DFT results

formula & space group & theory & result \\
\hline
monoclinic TlCl4 & C2/m & r2SCAN+rVV10 & in-plane electron mass 1.5 mₑ; electron effective mass for density of states calculations 1.5 mₑ; conduction-band effective DOS at 300 K 4.4e+19 cm⁻³; energy offset of the second conduction band from the first 0.19 eV; mh 9.4 mₑ; mh* (∥ layers) 12 mₑ \\
triclinic Ra(PF6)2 & P1 & r2SCAN+rVV10 & in-plane electron mass 0.57 mₑ; electron effective mass for density of states calculations 0.64 mₑ; conduction-band effective DOS at 300 K 1.3e+19 cm⁻³; energy offset of the second conduction band from the first 1.54 eV; mh 19 mₑ; mh* (∥ layers) 13 mₑ \\
monoclinic InGaS3 & C2/m & r2SCAN+rVV10 & in-plane electron mass 0.25 mₑ; electron effective mass for density of states calculations 0.24 mₑ; conduction-band effective DOS at 300 K 2.9e+18 cm⁻³; energy offset of the second conduction band from the first 0.59 eV; mh 1.8 mₑ; mh* (∥ layers) 1.5 mₑ \\
trigonal CeHIBr & P-3m1 & r2SCAN+rVV10 & in-plane electron mass 38 mₑ; electron effective mass for density of states calculations 21 mₑ; conduction-band effective DOS at 300 K 2.4e+21 cm⁻³; E(next same-spin CB) − E(lowest CB) 0.00 eV; absolute energy difference between the majority- and minority-spin conduction band edges 0.78 eV; mh* (DOS) 22 mₑ \\
monoclinic ScOI & C2/m & r2SCAN+rVV10 & in-plane electron mass 1.3 mₑ; electron effective mass for density of states calculations 3.6 mₑ; conduction-band effective DOS at 300 K 1.7e+20 cm⁻³; energy offset of the second conduction band from the first 0.01 eV; mh 0.78 mₑ; mh* (∥ layers) 0.52 mₑ \\
monoclinic CoInCl6 & C2 & r2SCAN+U+rVV10 & in-plane electron mass 6.1 mₑ; electron effective mass for density of states calculations 5.2 mₑ; conduction-band effective DOS at 300 K 3e+20 cm⁻³; energy offset of the second conduction band from the first 0.08 eV; mh 3.8 mₑ; mh* (∥ layers) 5.0 mₑ \\
triclinic C10H9CdNO8 & P-1 & r2SCAN+rVV10 & in-plane electron mass 26 mₑ; electron effective mass for density of states calculations 13 mₑ; conduction-band effective DOS at 300 K 1.1e+21 cm⁻³; energy offset of the second conduction band from the first 0.03 eV; mh 39 mₑ; mh* (DOS) 19 mₑ \\
triclinic C20H24N2O14Rb2 & P-1 & r2SCAN+rVV10 & in-plane electron mass 4.0 mₑ; electron effective mass for density of states calculations 6.6 mₑ; conduction-band effective DOS at 300 K 4.3e+20 cm⁻³; energy offset of the second conduction band from the first 1.56 eV; mh 1.8 mₑ; mh* (∥ layers) 1.2 mₑ \\